{"formula": "lanthanum molybdenum oxide (LaMoO3)", "sg": "Pnma", "case": "temperature: 300", "xc": "HSE", "proportion of heat-carrying phonon scattering due to 4-phonon interactions at 300 K (Peierls-Boltzmann equation, HSE06 hybrid functional) [%]": 7.4, "κ-weighted median phonon MFP (HSE06, BTE, 300 K) [nm]": 39.0}
{"formula": "AlCr(BO3)2", "sg": "R-3", "case": "temperature: 300", "xc": "HSE", "proportion of heat-carrying phonon scattering due to 4-phonon interactions at 300 K (Peierls-Boltzmann equation, HSE06 hybrid functional) [%]": 2.3, "κ-weighted median phonon MFP (HSE06, BTE, 300 K) [nm]": 55.1}